Simulation summary

According to r2SCAN with HSE06 band edges, a vanadium dopant on a Zr site in rhombohedral copper zirconium sulfide Cu4Zr7S16 (No. 160) (site multiplicity 9, Wyckoff letter b, coordinates 0.16, 0.84, 0.39) has a zero phonon line (hole capture at charge -1) of 0.70 eV, a relaxation energy (hole capture at charge -1) of 0.22 eV, a mean phonon energy (hole capture at charge -1) of 21 meV, a lower bound on the Huang Rhys factor (hole capture at charge -1) of 10.6, a classical barrier to nonradiative capture (hole capture at charge -1) of 0.27 eV and an emission peak if radiative (hole capture at charge -1) of 0.48 eV.
According to r2SCAN+rVV10 with HSE06 band edges, antisite Th on the Sr sublattice (Th_{Sr}) in orthorhombic strontium thorium bromide SrThBr6 (No. 51) (remark: further charges may be stable) has a zero phonon line (hole capture at charge +1) of 2.81 eV, a relaxation energy (hole capture at charge +1) of 0.53 eV, a mean phonon energy (hole capture at charge +1) of 17 meV, a lower bound on the Huang Rhys factor (hole capture at charge +1) of 30.9, a classical barrier to nonradiative capture (hole capture at charge +1) of 2.45 eV and an emission peak if radiative (hole capture at charge +1) of 2.28 eV.
At the TASK level, C20H19NO4 (P-1) (-1.2% biaxial strain in the (010) plane) (remark: doubtful) shows a hole mass (harmonic mean over directions) of 4.629 m_e.
At the DFT (r2SCAN) level, cubic iron cobalt silicide Fe2CoSi (No. 216) (with the lattice vectors of Fe2CoGe) shows a lowest optical phonon at the zone centre (negative if imaginary) of 233.3 cm⁻¹.